Simulation summary

Task: estimate the HSE06+SOC result for holes in calcium-ferrite-type CaGa2O4 (space group Pnma).
Answer: max. power factor/τ (T = 300 K) 20 ×10¹⁰ W/(m K² s), max. power factor/τ (T = 600 K) 26 ×10¹⁰ W/(m K² s) and max. power factor/τ (T = 900 K) 30 ×10¹⁰ W/(m K² s)